DFT results

Compound & Space group & Case & Theory & Remark & Result \\
\hline
Bi₄Pd₄Zr₃ & No. 121 & - & r²SCAN & - & maximum thickness-shear electromechanical coupling coefficient k² 0.0 %; largest thin-film piezoelectric coefficient e31,f 0.02 C/m2; maximum energy harvesting figure of merit 0 GPa \\
AlLaSiY & No. 38 & - & r²SCAN & metallic, and in good metals electrons carry most of the heat & bulk/shear modulus ratio 1.49; longitudinal sound velocity vL 5.23 km/s; shear-wave speed cs 3.11 km/s; Debye sound velocity vD 3.44 km/s; characteristic Debye temperature Θ 348 K; minimum lattice thermal conductivity κ_min 0.73 W/m-K \\
Cu₄NiZn₃ & No. 12 & - & r²SCAN & - & ε2 at 0.5 eV excluding the intraband (Drude) term 71; ε2 at 0.75 eV excluding the intraband (Drude) term 39; ε2 at 1 eV excluding the intraband (Drude) term 33; ε2 at 1.25 eV excluding the intraband (Drude) term 32; ε2 at 1.5 eV excluding the intraband (Drude) term 29; ε2 at 2 eV excluding the intraband (Drude) term 17 \\
EuIr₂P₂ & No. 154 & - & r²SCAN & - & DOS-weighted average of E − E_VBM over occupied P 3p states -5.17 eV \\
GdNaSe₂ & No. 166 & - & HSE06 & - & calculated minimum direct band gap 2.64 eV \\
Na2Li2HfO4 & C2/m & - & r²SCAN & doubtful & hole effective mass mh* harmonically averaged over directions 1.434 mₑ \\
CuGaHfRh & No. 216 & - & r²SCAN & - & gallium 4s occupation number per atom 1.1; centre of gravity of the occupied Ga 4s states with respect to the Fermi energy -7.36 eV; gallium 4p occupation number per atom 2.6; centre of gravity of the occupied Ga 4p states with respect to the Fermi energy -3.43 eV \\
Co₂Ga₅Hf₄ & No. 10 & - & r²SCAN & - & gallium 4p occupation number per atom 2.2; centre of gravity of the occupied Ga 4p states with respect to the Fermi energy -3.19 eV \\
C₂H₇O₈P₂Yb & No. 2 & - & r2SCAN+rVV10 & - & minimum hydrogen–oxygen bond distance d_min 0.97 angstrom; minimum hydrogen–carbon bond distance d_min 1.09 angstrom; minimum carbon–oxygen bond distance d_min 1.43 angstrom; minimum phosphorus–oxygen bond distance d_min 1.49 angstrom; minimum ytterbium–oxygen bond distance d_min 2.15 angstrom \\
Rb2CrU3O12 & R-3m & - & r2SCAN+U & - & Cr-projected spin moment magnitude from a calculation with spin-orbit coupling 1.72 μ_B; total spin magnetic moment with spin-orbit coupling 2.01 μB per formula unit \\
Na₄NpO₄(OH)₃·2H₂O & No. 2 & - & r²SCAN & without LO-TO splitting & highest-frequency Γ mode without LO–TO splitting 3745 cm^-1 \\
AsSb₂Te & No. 166 & - & r2SCAN+rVV10 & - & absorption cross section per unit volume of a small sphere in water from 400 to 700 nm 4.3 μm²/μm³; absorption cross section per unit volume of a small sphere in water from 700 to 1350 nm 0.82 μm²/μm³ \\
In₀.₅₆Al₀.₁₈Sn₀.₁₅Si₀.₁₁O₁.₆₃ glass & - & - & r2SCAN+rVV10 & a learned potential made the glass & density (d) 5.744 g/cm³; tensile modulus 110.101 GPa; mean coordination of the cations 5.269; average bond length d_avg 2.038 angstrom; per-atom formation energy -2.166 eV/atom \\
AgPt₂Y₄ & No. 166 & - & r²SCAN & - & L* 72; CIELAB a* (+ red, − green) 12; b* (CIELAB color) 15; CIELAB chroma 19 \\
F₁₅Hf₃Pr & No. 160 & - & r²SCAN & - & electron mass m* in the basal (ab) plane 12 mₑ; effective electron mass in the c direction 17 mₑ \\
cubic Mg₂Sn (111)/tetragonal Ba₄Sb₂O (101) junction & - & - & r2SCAN+rVV10 with HSE06 band edges & - & valence band offset (Mg₂Sn relative to Ba₄Sb₂O) 0.57 eV; conduction band offset (Mg₂Sn relative to Ba₄Sb₂O) -0.34 eV \\
PbBiF7 & P21 & - & r²SCAN & - & ΔEf -2.3 eV/atom \\
CoF₅FrOTi & No. 74 & - & r2SCAN+U & - & n-type DOS effective mass 7.9 mₑ; effective density of states for electrons at T = 300 K 5.6e+20 per cm³; separation between the lowest conduction band and the next one of the same spin 0.00 eV; hole mass 36 mₑ; effective hole mass for density of states calculations 23 mₑ; Nv at 300 K 2.7e+21 per cm³ \\
CIr₂Si₂Y₂ & No. 12 & - & r²SCAN & - & DOS at the Fermi level (SOC included) 0.42 per eV per atom; cohesive energy with SOC 6.31 eV/atom \\
Br₂NbS₂ & No. 12 & at 300 K & r2SCAN+rVV10 & - & median phonon group velocity (heat-carrying modes, κ_max direction) 2.3 km/s; κ-weighted median phonon lifetime for transport along the most conductive direction 17 ps \\
ClSe₂ThTl & No. 11 & - & r²SCAN & - & r2SCAN band gap without spin-orbit coupling 2.42 eV \\
Mg3Zr2TiN6 & C2/m & - & r²SCAN & - & electron effective mass along b 0.35 mₑ; effective mass of electrons at an angle of 5° to the crystallographic c axis 0.41 mₑ; electron mass in a direction 5° away from the perpendicular to the b–c plane 0.90 mₑ \\
Co₃Ru & No. 187 & at 600 K & r²SCAN & - & Λ_median of heat-carrying phonons 4.2 nm; median group speed of heat-conducting phonon modes 2.3 km/s; median lifetime of the phonons responsible for heat conduction 1.7 ps \\
C₂InNb₄Si & No. 187 & - & r²SCAN & - & silicon 3p occupation number per atom 2.7; centre of gravity of the occupied Si 3p states with respect to the Fermi energy -3.21 eV; carbon 2p occupation number per atom 3.1; centre of gravity of the occupied C 2p states with respect to the Fermi energy -4.63 eV \\
Sr2InRhO6 & P21/c & - & HSE06 & - & calculated band-gap energy 1.5 eV \\
Cl₇Nb₃Se₅ & No. 11 & - & PBE0 & it relaxed far from the starting structure & ΔEf -1.2 eV/atom \\
AuLaO₃ & No. 57 & holes & r2SCAN + SOC & - & S at carrier concentration 1e+18 cm⁻³ and T = 300 K 712 μV K⁻¹; S at carrier concentration 1e+19 cm⁻³ and T = 300 K 514 μV K⁻¹; S at carrier concentration 1e+20 cm⁻³ and T = 300 K 318 μV K⁻¹; S at carrier concentration 1e+21 cm⁻³ and T = 300 K 132 μV K⁻¹ \\
Ca₅Sb₃ & No. 193 & - & r2SCAN+rVV10 & - & total spin magnetic moment with spin-orbit coupling 0.92 μB per formula unit \\
Ba₃Pb₂Sn₂Zn₂ & No. 8 & - & BEEF-vdW & - & average DOS within approximately ±0.4 eV of the Fermi level 0.339 states/eV per atom \\
breyite (CaO₃Si) & No. 2 & phosphorus atom occupying a silicon lattice site, site 2i at 0.27 0.77 0.98, in the growth that favours it most & r2SCAN with HSE06 band edges & further charges may be stable & defect formation energy of the +1 charge state for EF at the valence band edge -3.14 eV; defect formation energy of the -1 charge state for EF at the valence band edge 6.87 eV \\
YGa6 & P4/nbm & (001) surface, ending in half a plane of Y over Ga & r²SCAN & - & surface formation energy 1.2 J m-2 \\
Bi₂TeZr₆ & No. 38 & - & r²SCAN & - & cell volume per atom 24 Å3/atom \\